Calculations on the SrTi$_{0.5}$Sn$_{0.5}$O$_3$/Pb$_{0.5}$Sr$_{0.5}$ZrO$_3$ heterojunction grown on PrScO$_3$(001) with a dielectric-dependent hybrid+SOC (remark: this method failed a lab check: barrier for electrons) yield a conduction-band edge of Pb0.5Sr0.5ZrO3 above that of SrTi0.5Sn0.5O3 of 0.271 eV.

Calculations on the LaInO$_3$/YInO$_3$ heterojunction grown on BaSn$_{0.5}$Ti$_{0.5}$O$_3$(001) with a dielectric-dependent hybrid+SOC (remark: this method failed a lab check: barrier for electrons) yield a conduction-band edge of YInO$_3$ above that of LaInO$_3$ of -0.258 eV.